Simulation summary

r2SCAN+rVV10 run on LiB₂N₂H₁₁ [P2₁/c] finished: energy spacing of the two uppermost valence bands = 0.00 eV
r2SCAN run on Ruddlesden-Popper SnSr₂O₄ [I4/mmm] finished: energy spacing of the two uppermost valence bands = 0.26 eV
r2SCAN run on Sc₂S₃ [C2/c] finished: energy spacing of the two uppermost valence bands = 0.05 eV
r2SCAN run on GaPOSe₃ [P1] finished: energy spacing of the two uppermost valence bands = 0.35 eV